Simulation summary

Calculations on VNiRhGa (I-4m2, tetragonal) with DFT-r2SCAN yield a real part of the dielectric function at 633 nm of 14 and an imaginary part of the dielectric constant at a wavelength of 633 nm of 29.
Calculations on GeSe2F5 (C2/m, monoclinic) with r2SCAN+rVV10 yield a real part of the dielectric function at 633 nm of 4.1 and an imaginary part of the dielectric constant at a wavelength of 633 nm of 0.52.
With DFT-r2SCAN, we obtain for Zr3Cu4 (I4/mmm) a real part of the dielectric function at 633 nm of 3.9 and an imaginary part of the dielectric constant at a wavelength of 633 nm of 26.
Calculations on LaRh (Pnma, orthorhombic) with DFT-r2SCAN yield a real part of the dielectric function at 633 nm of -0.38 and an imaginary part of the dielectric constant at a wavelength of 633 nm of 29.